Simulation summary

With DFT-HSE06, we obtain for a H interstitial defect (H_i) in magnesium orthotitanate [P4122] a (+/0) charge transition level above the VBM of 4.20 eV, a (+/0) charge transition level below the CBM of 1.03 eV, a (0/-) charge transition level above the VBM of 5.15 eV and a (0/-) charge transition level below the CBM of 0.08 eV.
Calculations on SrCdF4 [Cmc21] with DD-r2SCANH yield a theoretical electronic band gap of 8.93 eV.
With HSE06 with r2SCAN's spin-orbit shift, we obtain for a CdCl2/MgPSe3 van der Waals heterostructure a theoretical band gap of MgPSe3 of 3.04 eV and a theoretical band gap of CdCl2 of 5.39 eV.
With a fit to the RPA's screening (on r2SCAN's bands), we obtain for CuBe2GaSe4 [I-4] a range-separation parameter μ of 1.25 Å⁻¹.
Calculations on TiNbSiC [P63mc] with SG4 yield an average volume per atom of 13.0 Å^3/atom.
Calculations on NaCrF4 [P21/c] with r2SCAN+U and HSE06 yield a highest infrared-active longitudinal optical mode frequency of 673 cm^-1.
Calculations on free carriers (electrons) in BeSnAsP [I212121] with r2SCAN + SOC (remark: The undoped crystal's own electrons and holes change the coefficient by 10 μV/K or more up to 10¹⁸ per cm³ at 900 K, and the second set's often at heavier doping and lower temperature too. Those values hang on the gap, and on giving electrons and holes the same relaxation time. r2SCAN usually makes a gap too narrow. HSE06 gives these bands a gap of 1.33 eV) yield a S at carrier concentration 1e+18 cm⁻³ and T = 300 K of -448 μV/K, a S at carrier concentration 1e+19 cm⁻³ and T = 300 K of -255 μV/K, a S at carrier concentration 1e+20 cm⁻³ and T = 300 K of -96 μV/K and a S at carrier concentration 1e+21 cm⁻³ and T = 300 K of -43 μV/K.
With r2SCAN+rVV10 with HSE06 band edges, we obtain for substitutional Ni on the Sn site (Ni_Sn) in β-tin selenide [Cmcm] (remark: By its imaginary polar vibration the perfect crystal would distort at 0 K, and these numbers are for the undistorted form) a (0/-) charge transition level below the CBM of 0.36 eV and a (-/2-) charge transition level below the CBM of 0.01 eV.
Calculations on AgRh2S4 [Fd-3m] with DFT-r2SCAN yield a ρ_calc of 5.72 g/cc, an energy relative to the most stable decomposition products of 17 meV/atom, an atomisation energy per atom of 4.15 eV/atom and a D(EF) of 0.87 per eV per atom.
With r2SCAN+rVV10, we obtain for C17H16N2 [P-1] a mean net atomic charge of C from Bader analysis of 0.10 e, a mean net atomic charge of H from Bader analysis of 0.05 e and a mean net atomic charge of N from Bader analysis of -1.24 e.
With DFT-r2SCAN, we obtain for Y2BeO4 [Pnma] a net magnetization of 0.00 μB per atom.
Calculations on In2SeS [R3m] with r2SCAN+rVV10 yield a bulk modulus B of 37 GPa.
With DFT-r2SCAN, we obtain for CaScHf2N4 [Imma] a ρλ along the worst axis of 19.5 ×10⁻¹⁶ Ω m².
Calculations on Ca2CuO2Cl [R-3m] with DFT-r2SCAN yield a me* (∥ ab) of 0.95 m_0 and an electron effective mass along c of 6.8 m_0.
With DFT-r2SCAN, we obtain for NbV2Sn [Ama2] a μ_0M_s of 0.18 T and a P(EF) of -28 %.
With DFT-r2SCAN, we obtain for Mg3Rh2H12 [P-3] an elastic shear modulus of 19 GPa and an E-modulus of 50 GPa.